DFT results

crystal  space group  functional  result
Nb2Sr4O9  No. 2  r2SCAN + SOC  hole-band spin splitting 0.00 meV; k-linear spin-splitting coefficient of the valence band 0.00 eV Å; conduction band spin-splitting energy 0.00 meV; SOC-induced spin-splitting parameter α (conduction band) 0.00 eV Å
CaTi2O10P2  No. 43  r2SCAN + SOC  hole-band spin splitting 0.00 meV; conduction band spin-splitting energy 0.00 meV
Na6Mg2C4O16S  No. 203  r2SCAN + SOC  hole-band spin splitting 0.00 meV; k-linear spin-splitting coefficient of the valence band 0.00 eV Å; conduction band spin-splitting energy 0.00 meV; SOC-induced spin-splitting parameter α (conduction band) 0.00 eV Å
C5H11N  P21/c  r2SCAN + SOC  hole-band spin splitting 0.00 meV; k-linear spin-splitting coefficient of the valence band 0.00 eV Å; conduction band spin-splitting energy 0.00 meV; SOC-induced spin-splitting parameter α (conduction band) 0.00 eV Å
Ag2Sr3Br8  No. 12  r2SCAN + SOC  hole-band spin splitting 0.00 meV; k-linear spin-splitting coefficient of the valence band 0.00 eV Å; conduction band spin-splitting energy 0.00 meV; SOC-induced spin-splitting parameter α (conduction band) 0.00 eV Å
YSi4B18C  No. 12  r2SCAN + SOC  hole-band spin splitting 0.00 meV; k-linear spin-splitting coefficient of the valence band 0.00 eV Å; conduction band spin-splitting energy 0.00 meV; SOC-induced spin-splitting parameter α (conduction band) 0.00 eV Å
YPSe4  No. 2  r2SCAN + SOC  hole-band spin splitting 0.00 meV; k-linear spin-splitting coefficient of the valence band 0.00 eV Å; conduction band spin-splitting energy 0.00 meV; SOC-induced spin-splitting parameter α (conduction band) 0.00 eV Å
TiInAu3Te4  No. 215  r2SCAN + SOC  hole-band spin splitting 3 meV; conduction band spin-splitting energy 69 meV; SOC-induced spin-splitting parameter α (conduction band) 0.31 eV Å
Nb3CuRbCl9  No. 2  r2SCAN + SOC  hole-band spin splitting 0.00 meV; k-linear spin-splitting coefficient of the valence band 0.00 eV Å; conduction band spin-splitting energy 0.00 meV; SOC-induced spin-splitting parameter α (conduction band) 0.00 eV Å
Cs3Cd2F7  I4/mmm  r2SCAN + SOC  hole-band spin splitting 0.00 meV; k-linear spin-splitting coefficient of the valence band 0.00 eV Å; conduction band spin-splitting energy 0.00 meV; SOC-induced spin-splitting parameter α (conduction band) 0.00 eV Å
PdHgCs2Cl6  No. 139  r2SCAN + SOC  hole-band spin splitting 0.00 meV; k-linear spin-splitting coefficient of the valence band 0.00 eV Å; conduction band spin-splitting energy 0.00 meV; SOC-induced spin-splitting parameter α (conduction band) 0.00 eV Å
TiZr4Pb5O15  No. 8  r2SCAN + SOC  hole-band spin splitting 17 meV; k-linear spin-splitting coefficient of the valence band 0.34 eV Å; conduction band spin-splitting energy 14 meV; SOC-induced spin-splitting parameter α (conduction band) 0.24 eV Å
Ca2BaSbP  No. 99  r2SCAN + SOC  hole-band spin splitting 0.00 meV; conduction band spin-splitting energy 0.00 meV
Fr3HSe2O8  No. 8  r2SCAN + SOC  hole-band spin splitting 7 meV; conduction band spin-splitting energy 0.00 meV
BiIBr4  No. 15  r2SCAN + SOC  hole-band spin splitting 0.00 meV; k-linear spin-splitting coefficient of the valence band 0.00 eV Å; conduction band spin-splitting energy 0.00 meV; SOC-induced spin-splitting parameter α (conduction band) 0.00 eV Å
KNaCa2Br6  R3  r2SCAN + SOC  hole-band spin splitting 0.00 meV; conduction band spin-splitting energy 0.00 meV
KClF  No. 139  r2SCAN + SOC  hole-band spin splitting 0.00 meV; k-linear spin-splitting coefficient of the valence band 0.00 eV Å; conduction band spin-splitting energy 0.00 meV; SOC-induced spin-splitting parameter α (conduction band) 0.00 eV Å
TlHIBr  No. 160  r2SCAN + SOC  hole-band spin splitting 260 meV; conduction band spin-splitting energy 7 meV; SOC-induced spin-splitting parameter α (conduction band) 0.21 eV Å
C15H12O5  P-1  r2SCAN + SOC  hole-band spin splitting 0.00 meV; k-linear spin-splitting coefficient of the valence band 0.00 eV Å; conduction band spin-splitting energy 0.00 meV; SOC-induced spin-splitting parameter α (conduction band) 0.00 eV Å
C10H16Cl6  No. 15  r2SCAN + SOC  hole-band spin splitting 0.00 meV; k-linear spin-splitting coefficient of the valence band 0.00 eV Å; conduction band spin-splitting energy 0.00 meV; SOC-induced spin-splitting parameter α (conduction band) 0.00 eV Å
C6H12ClNO3  P21  r2SCAN + SOC  hole-band spin splitting 0.00 meV; conduction band spin-splitting energy 0.00 meV
ScLa2SbO7  No. 74  r2SCAN + SOC  hole-band spin splitting 0.00 meV; k-linear spin-splitting coefficient of the valence band 0.00 eV Å; conduction band spin-splitting energy 0.00 meV; SOC-induced spin-splitting parameter α (conduction band) 0.00 eV Å
Sr2RaSb2  No. 164  r2SCAN + SOC  hole-band spin splitting 0.00 meV; k-linear spin-splitting coefficient of the valence band 0.00 eV Å; conduction band spin-splitting energy 0.00 meV; SOC-induced spin-splitting parameter α (conduction band) 0.00 eV Å
C19H16O3  No. 2  r2SCAN + SOC  hole-band spin splitting 0.00 meV; k-linear spin-splitting coefficient of the valence band 0.00 eV Å; conduction band spin-splitting energy 0.00 meV; SOC-induced spin-splitting parameter α (conduction band) 0.00 eV Å